[r²SCAN] Rh8Sn (space group I4/mmm): average Bader volume of Rh = 14.4 Å^3, average Bader volume of Sn = 14.1 Å^3
[r²SCAN+U] rhombohedral In2MnZnO6 (space group R3): average Bader volume of Zn = 9.0 Å^3, average Bader volume of Mn = 6.8 Å^3, average Bader volume of In = 11.8 Å^3, average Bader volume of O = 11.9 Å^3
[r²SCAN+rVV10] monoclinic AgLaSr2Te4 (space group P2/m): average Bader volume of Ag = 23.0 Å^3, average Bader volume of Sr = 20.4 Å^3, average Bader volume of La = 23.4 Å^3, average Bader volume of Te = 46.8 Å^3
[r²SCAN] monoclinic AuCu2Pd2 (space group C2/m): average Bader volume of Pd = 15.4 Å^3, average Bader volume of Cu = 11.2 Å^3, average Bader volume of Au = 17.6 Å^3
[r²SCAN] BaZn3Al3 (space group P21/m): average Bader volume of Ba = 28.4 Å^3, average Bader volume of Zn = 23.1 Å^3, average Bader volume of Al = 15.9 Å^3
[r²SCAN] orthorhombic Pd5Mn2Sb (space group Pbam): average Bader volume of Mn = 11.3 Å^3, average Bader volume of Pd = 17.1 Å^3, average Bader volume of Sb = 17.8 Å^3
[r²SCAN+rVV10] K3CeP2S8 (space group P21/c): average Bader volume of K = 21.8 Å^3, average Bader volume of Ce = 19.9 Å^3, average Bader volume of P = 9.8 Å^3, average Bader volume of S = 31.8 Å^3
[r²SCAN+U] KNp(SO4)2 (space group P-1): average Bader volume of K = 18.1 Å^3, average Bader volume of Np = 18.5 Å^3, average Bader volume of S = 3.4 Å^3, average Bader volume of O = 14.5 Å^3
[r²SCAN] Ca2IrGa3 (space group P63/mmc): average Bader volume of Ca = 13.5 Å^3, average Bader volume of Ir = 26.8 Å^3, average Bader volume of Ga = 19.8 Å^3
[r²SCAN] tetragonal InMg14Sc (space group P4/mmm): average Bader volume of Sc = 19.9 Å^3, average Bader volume of Mg = 19.6 Å^3, average Bader volume of In = 46.3 Å^3
[r²SCAN] orthorhombic Rb2C2 (space group Pnma): average Bader volume of Rb = 30.1 Å^3, average Bader volume of C = 24.0 Å^3
[r²SCAN] BaCa(CO3)2 (space group C2/c): average Bader volume of Ba = 23.6 Å^3, average Bader volume of Ca = 11.9 Å^3, average Bader volume of C = 3.2 Å^3, average Bader volume of O = 15.4 Å^3
[r²SCAN] trigonal Zn2Au2Ca3As4 (space group P-3m1): average Bader volume of Ca = 14.0 Å^3, average Bader volume of Au = 26.2 Å^3, average Bader volume of Zn = 16.3 Å^3, average Bader volume of As = 28.7 Å^3
[r²SCAN] orthorhombic BeNb2B (space group Amm2): average Bader volume of Nb = 14.7 Å^3, average Bader volume of Be = 5.3 Å^3, average Bader volume of B = 14.3 Å^3
[r²SCAN] Sr2Zn3Al2 (space group C2/m): average Bader volume of Sr = 20.9 Å^3, average Bader volume of Zn = 25.0 Å^3, average Bader volume of Al = 21.7 Å^3
[r²SCAN] orthorhombic Al9Co3U2 (space group Cmcm): average Bader volume of U = 22.1 Å^3, average Bader volume of Co = 24.7 Å^3, average Bader volume of Al = 11.2 Å^3